DFT results

| Crystal | Space group | Theory | Result |
|---|---|---|---|
| fergusonite HoNbO4 | - | r2SCAN | elastic modulus c44 57.8 GPa; elastic modulus c55 89.9 GPa; elastic modulus c66 57.9 GPa; elastic modulus c15 27.0 GPa; elastic modulus c25 -3.4 GPa; elastic modulus c35 -26.7 GPa |
| tetragonal C2Hf3Rh2 | I4/mmm | r2SCAN | elastic modulus c11 391 GPa; elastic modulus c12 163 GPa; elastic modulus c13 106 GPa; elastic modulus c33 449 GPa; elastic modulus c44 86.5 GPa; elastic modulus c66 163 GPa |